r2SCAN+rVV10 with HSE06 band edges gives a Se antisite on the S site in MoSSe [P-3m1, no. 164] (optimal growth conditions for forming the defect) a formation energy for E$_F$ in the middle of the band gap of -0.05 eV. r²SCAN gives AgAu$_3$Sr$_4$ [Pmm2, no. 25] (remark: metallic, and in good metals electrons carry most of the heat) a Pugh's ratio B/G of 2.19, a longitudinal sound velocity of 2.95 km s⁻¹, a transverse wave speed c$_T$ of 1.57 km s⁻¹, an average sound velocity of 1.75 km s⁻¹, a Debye temperature T$_D$ of 168 K and a κ$_{min}$ of 0.35 W/(m·K).